DFT results

At the r²SCAN+rVV10 level, melt-quenched amorphous TeO₂–Li₂O–ZnO (65 mol% TeO₂, 15 mol% Li₂O, 20 mol% ZnO) (remark: a learned potential made the glass) shows a vibrational entropy (300 K) of 2.83 k_B per atom and a ZPE of 62.5 meV per atom.
At the r2SCAN meta-GGA level, CaZrN₂ (R3̄m, No. 166) shows a vibrational entropy at 50 K of 2.4 J/(mol K), a vibrational entropy at 100 K of 14.4 J/(mol K), a vibrational entropy at 200 K of 46.0 J/(mol K), a vibrational entropy at 298 K of 74.4 J/(mol K), a vibrational entropy at 600 K of 136.0 J/(mol K) and a vibrational entropy at 1000 K of 184.8 J/(mol K).
At the PBEsol+DMFT level, Mn₂Fe₃Co₅ (P4/mmm, No. 123) (at 12 gigapascals) shows a γ of 78.43 mJ/(mol K²).
At the r²SCAN, harmonic, at constant volume level, DyNiAl (P6̄2m, No. 189) shows a C_V(298 K) from r2SCAN harmonic phonons of 70.2 J/(mol K).
According to r2SCAN meta-GGA, Sc₂ZrTiP₄ (P2/m, No. 10) has an energy above hull (E_hull) of 48 meV per atom, a cohesive energy of 5.52 eV atom⁻¹, a total DOS at the Fermi energy of 0.47 per eV per atom, an unrenormalised electronic heat capacity coefficient of 8.96 mJ/(mol K²) and a ρ of 4.11 g/cm³.
According to r2SCAN meta-GGA, Zr2CN (C2/c) has an energy above hull (E_hull) of 0.0 meV per atom, a cohesive energy of 7.48 eV atom⁻¹, a total DOS at the Fermi energy of 0.22 per eV per atom, an unrenormalised electronic heat capacity coefficient of 2.04 mJ/(mol K²) and a ρ of 6.88 g/cm³.
According to PBEsol+DMFT, Fe2NiZnN (P4/mmm) has a γ of 63.90 mJ/(mol K²).
At the PBEsol+DMFT level, trinickel diselenide (Ni3Se2) (Cmcm, No. 63) shows a γ of 14.170 mJ/(mol K²).
According to r2SCAN meta-GGA, BaAuGe (P2₁3, No. 198) has an energy above hull (E_hull) of 32 meV per atom, a cohesive energy of 3.84 eV atom⁻¹, a total DOS at the Fermi energy of 0.29 per eV per atom, an unrenormalised electronic heat capacity coefficient of 2.04 mJ/(mol K²), a ρ of 8.08 g/cm³ and a spin-orbit-corrected formation energy per atom of -0.740 eV atom⁻¹.
At the PBEsol+DMFT level, TiTaRe₃ (Fmm2, No. 42) (at 20 gigapascals) shows a γ of 7.300 mJ/(mol K²).
According to PBEsol+DMFT, Pd3Se (Cmcm) has a γ of 2.624 mJ/(mol K²).
At the r2SCAN meta-GGA level, TaNbMoFe (F4̄3m, No. 216) shows an energy above hull (E_hull) of 79 meV per atom, a cohesive energy of 6.21 eV atom⁻¹, a total DOS at the Fermi energy of 0.48 per eV per atom, an unrenormalised electronic heat capacity coefficient of 4.52 mJ/(mol K²), a ρ of 11.37 g/cm³ and a spin-orbit-corrected formation energy per atom of -0.045 eV atom⁻¹.
According to r2SCAN meta-GGA, Ca₃IrN₃ (Cmcm, No. 63) has an energy above hull (E_hull) of 0.0 meV per atom, a cohesive energy of 4.80 eV atom⁻¹, a total DOS at the Fermi energy of 0.42 per eV per atom, an unrenormalised electronic heat capacity coefficient of 6.86 mJ/(mol K²), a ρ of 5.41 g/cm³ and a spin-orbit-corrected formation energy per atom of -0.837 eV atom⁻¹.
According to r2SCAN meta-GGA, sodium hexafluorotitanate (Na2TiF6) (P321, No. 150) has a Cv (T = 50 K) of 42.3 J/(mol K), a Cv (T = 100 K) of 98.1 J/(mol K), a Cv (T = 200 K) of 161.1 J/(mol K), a Cv (T = 298 K) of 188.1 J/(mol K), a Cv (T = 600 K) of 214.2 J/(mol K) and a Cv (T = 1000 K) of 220.5 J/(mol K).
At the r2SCAN meta-GGA level, NiPt₂Sn₄ (R3̄m, No. 166) shows an energy above hull (E_hull) of 25 meV per atom, a cohesive energy of 4.56 eV atom⁻¹, a total DOS at the Fermi energy of 0.32 per eV per atom, an unrenormalised electronic heat capacity coefficient of 5.32 mJ/(mol K²), a ρ of 10.78 g/cm³ and a spin-orbit-corrected formation energy per atom of -0.392 eV atom⁻¹.
According to r2SCAN meta-GGA, Sc₄Rh₇Ge₆ (Im3̄m, No. 229) has an energy above hull (E_hull) of 0.0 meV per atom, a cohesive energy of 5.54 eV atom⁻¹, a total DOS at the Fermi energy of 0.44 per eV per atom, an unrenormalised electronic heat capacity coefficient of 17.9 mJ/(mol K²) and a ρ of 8.28 g/cm³. In the lab, Sc4Rh7Ge6 (Im-3m) shows a density of 8.269 g/cm³ (U4Re7Si6 type, 293 K).
According to r2SCAN meta-GGA, δ′-niobium nitride (NbN) (P6₃/mmc, No. 194) (at 5 gigapascals) has a wavenumber of the lowest-lying optical phonon at the Brillouin zone centre (negative if imaginary) of 179.7 1/cm, a mean coefficient of linear thermal expansion at T = 300 K of 4.390 10⁻⁶/K, a linear thermal expansion coefficient perpendicular to the c axis at 300 K of 5.552 10⁻⁶/K, a linear expansion coefficient α_∥c at 300 K of 2.066 10⁻⁶/K, a mode-averaged Grüneisen parameter at T = 300 K of 1.618 and a C_p at 300 K of 36.84 J/(mol K). In the lab, NbN (fcc, Fm-3m) at ambient pressure shows a linear thermal expansion coefficient of 10.1 10⁻⁶/K. In the lab, NbN (phase not stated) at ambient pressure shows a linear thermal expansion coefficient of 10.1 10⁻⁶/K (293 to 543 K) and a heat capacity of 38.99 J/(mol K) (298.15 K).
At the r2SCAN meta-GGA level, Pd₈GaAs₂ (Immm, No. 71) shows an energy above hull (E_hull) of 52 meV per atom, a cohesive energy of 4.16 eV atom⁻¹, a total DOS at the Fermi energy of 0.34 per eV per atom, an unrenormalised electronic heat capacity coefficient of 8.7 mJ/(mol K²) and a ρ of 10.57 g/cm³.
According to r2SCAN meta-GGA, La₃NiIn₁₁ (P4/mmm, No. 123) has an energy above hull (E_hull) of 7 meV per atom, a cohesive energy of 3.37 eV atom⁻¹, a total DOS at the Fermi energy of 0.45 per eV per atom, an unrenormalised electronic heat capacity coefficient of 15.9 mJ/(mol K²) and a ρ of 7.56 g/cm³.
According to r2SCAN meta-GGA, ScZnSi (P6₃/mmc, No. 194) has an energy above hull (E_hull) of 12 meV per atom, a cohesive energy of 3.98 eV atom⁻¹, a total DOS at the Fermi energy of 0.18 per eV per atom, an unrenormalised electronic heat capacity coefficient of 1.29 mJ/(mol K²) and a ρ of 4.53 g/cm³.
According to r2SCAN meta-GGA, Pd2Au8Zn (C2/m) has an energy above hull (E_hull) of 36 meV per atom, a cohesive energy of 3.48 eV atom⁻¹, a total DOS at the Fermi energy of 0.31 per eV per atom, an unrenormalised electronic heat capacity coefficient of 8.1 mJ/(mol K²), a ρ of 16.77 g/cm³ and a spin-orbit-corrected formation energy per atom of -0.120 eV atom⁻¹.
At the r2SCAN meta-GGA level, niobium-germanium (Nb3Ge) (I4̄, No. 82) shows an energy above hull (E_hull) of 36 meV per atom, a cohesive energy of 6.14 eV atom⁻¹, a total DOS at the Fermi energy of 0.64 per eV per atom, an unrenormalised electronic heat capacity coefficient of 6.08 mJ/(mol K²) and a ρ of 8.33 g/cm³. Measurements on Nb3Ge (β-W type, Pm-3n) find a density of 8.47 g/cm³ (X-ray density). Measurements on Nb3Ge (amorphous) find a Sommerfeld coefficient of 4 ×10⁻⁴ k_B/K per atom (low-temperature specific heat).
At the r2SCAN meta-GGA level, tantalum trialuminide (TaAl3) (P4/mmm, No. 123) shows a third-law entropy at 298.15 K of 110.40 J/(mol K).
According to r2SCAN meta-GGA, Ca₂ZnMoO₆ (P2₁/c, No. 14) has a Cv (T = 50 K) of 27 J/(mol K), a Cv (T = 100 K) of 84 J/(mol K), a Cv (T = 200 K) of 160 J/(mol K), a Cv (T = 298 K) of 197 J/(mol K), a Cv (T = 600 K) of 233 J/(mol K) and a Cv (T = 1000 K) of 243 J/(mol K).